According to r²SCAN+rVV10 with HSE06 band edges, a Cd monovacancy (V_Cd) in CdSe4Zn3 [Amm2] has a zero-phonon line for electron capture in charge state -1 of 1.08 eV.
At the r²SCAN with HSE06 band edges level, Si on V's site in zircon-type ScVO4 [I41/amd] (remark: further charges may be stable) shows a zero-phonon line for electron capture in charge state 0 of 3.10 eV, a relaxation energy E_rel (electron capture, initial charge 0) of 1.02 eV, a mean phonon energy ħω for electron capture at q = 0 of 63 meV, a lower bound on the Huang–Rhys factor S for electron capture in charge state 0 of 16.1, a classical electron capture barrier ΔEb (initial charge 0) of 1.07 eV and a vertical emission energy for radiative electron capture by the 0 state of 2.09 eV.
According to r²SCAN+rVV10 with HSE06 band edges, Se on As's site in SbAsSe3 [Pnma] (remark: further charges may be stable) has a zero-phonon line for hole capture in charge state -1 of 0.48 eV, a Franck-Condon shift dFC for capture of a hole by a center of charge -1 of 0.22 eV, a ⟨ħω⟩ (h⁺ capture, initial q = -1) of 16 meV, a Huang–Rhys factor (lower bound) for hole capture in the -1 charge state of 13.7, a classical hole capture barrier (q = -1) of 0.07 eV and a PL peak position for radiative hole capture by the -1 charge state of 0.26 eV.
According to r²SCAN+rVV10 with HSE06 band edges, Zr on Sc's site in Sr3ScP3 [P21/c] has a zero-phonon line for hole capture in charge state 0 of 1.65 eV, a Franck-Condon shift dFC for capture of a hole by a center of charge 0 of 0.24 eV, a ⟨ħω⟩ (h⁺ capture, initial q = 0) of 34 meV, a Huang–Rhys factor (lower bound) for hole capture in the 0 charge state of 7.1, a classical hole capture barrier (q = 0) of 2.05 eV and a PL peak position for radiative hole capture by the 0 charge state of 1.41 eV.
According to r²SCAN+rVV10 with HSE06 band edges, Li at the Hg position (Li_Hg) in Cd3Cl8Hg [R-3m] (remark: further charges may be stable) has a zero-phonon line for electron capture in charge state 0 of 2.58 eV, a relaxation energy E_rel (electron capture, initial charge 0) of 1.54 eV, a mean phonon energy ħω for electron capture at q = 0 of 26 meV, a lower bound on the Huang–Rhys factor S for electron capture in charge state 0 of 59.3, a classical electron capture barrier ΔEb (initial charge 0) of 0.18 eV and a vertical emission energy for radiative electron capture by the 0 state of 1.04 eV.
At the r²SCAN+rVV10 with HSE06 band edges level, a Se antisite on the S site (Se_S) in Ba4S3Se [Cmmm] (site 4e at 0.25 0.25 0) shows a zero-phonon line for electron capture in charge state +1 of 2.77 eV, a relaxation energy E_rel (electron capture, initial charge +1) of 0.38 eV, a mean phonon energy ħω for electron capture at q = +1 of 18 meV, a lower bound on the Huang–Rhys factor S for electron capture in charge state +1 of 21.0, a classical electron capture barrier ΔEb (initial charge +1) of 3.76 eV and a vertical emission energy for radiative electron capture by the +1 state of 2.39 eV.
According to r²SCAN with HSE06 band edges, Tm at the Sc position (Tm_Sc) in Al7N8Sc [Cm] has a zero-phonon line for electron capture in charge state +1 of 4.62 eV, a relaxation energy E_rel (electron capture, initial charge +1) of 0.65 eV, a mean phonon energy ħω for electron capture at q = +1 of 71 meV, a lower bound on the Huang–Rhys factor S for electron capture in charge state +1 of 9.2, a classical electron capture barrier ΔEb (initial charge +1) of 6.01 eV and a vertical emission energy for radiative electron capture by the +1 state of 3.97 eV.
At the r²SCAN+rVV10 with HSE06 band edges level, Ga vacancy in beta-GaSe [P63/mmc] (remark: further charges may be stable) shows a zero-phonon line for hole capture in charge state -2 of 1.67 eV, a Franck-Condon shift dFC for capture of a hole by a center of charge -2 of 0.40 eV, a ⟨ħω⟩ (h⁺ capture, initial q = -2) of 12 meV, a Huang–Rhys factor (lower bound) for hole capture in the -2 charge state of 33.9, a classical hole capture barrier (q = -2) of 1.02 eV and a PL peak position for radiative hole capture by the -2 charge state of 1.27 eV.
At the HSE level, Cl at the O position (Cl_O) in R-Nb2O5 (site 4i at 0.15 0 0.51) (remark: further charges may be stable) shows a zero-phonon line for hole capture in charge state 0 of 3.56 eV, a Franck-Condon shift dFC for capture of a hole by a center of charge 0 of 0.44 eV, a ⟨ħω⟩ (h⁺ capture, initial q = 0) of 91 meV, a Huang–Rhys factor (lower bound) for hole capture in the 0 charge state of 4.8, a classical hole capture barrier (q = 0) of 5.60 eV and a PL peak position for radiative hole capture by the 0 charge state of 3.13 eV.
At the r²SCAN with HSE06 band edges level, Be at the B position (Be_B) in stillwellite-type BBaO5P (remark: further charges may be stable) shows a zero-phonon line for electron capture in charge state 0 of 5.79 eV, a relaxation energy E_rel (electron capture, initial charge 0) of 1.57 eV, a mean phonon energy ħω for electron capture at q = 0 of 97 meV, a classical electron capture barrier ΔEb (initial charge 0) of 2.84 eV, a vertical emission energy for radiative electron capture by the 0 state of 4.22 eV and an emission FWHM at 300 K for electron capture in charge state 0 of 0.94 eV.
At the r²SCAN+rVV10 with HSE06 band edges level, Cr on Ge's site in GeSeS [P21/c] shows a zero-phonon line for hole capture in charge state -1 of 1.51 eV, a Franck-Condon shift dFC for capture of a hole by a center of charge -1 of 0.52 eV, a ⟨ħω⟩ (h⁺ capture, initial q = -1) of 17 meV, a classical hole capture barrier (q = -1) of 0.47 eV, a PL peak position for radiative hole capture by the -1 charge state of 0.99 eV and a PL band width W(300 K) for hole capture by the -1 state of 0.39 eV.
According to r²SCAN with HSE06 band edges, an interstitial H atom (H_i) in monoclinic InO4Ta has a zero-phonon line for hole capture in charge state 0 of 4.58 eV, a Franck-Condon shift dFC for capture of a hole by a center of charge 0 of 0.93 eV, a ⟨ħω⟩ (h⁺ capture, initial q = 0) of 77 meV, a Huang–Rhys factor (lower bound) for hole capture in the 0 charge state of 12.2, a classical hole capture barrier (q = 0) of 3.56 eV and a PL peak position for radiative hole capture by the 0 charge state of 3.64 eV.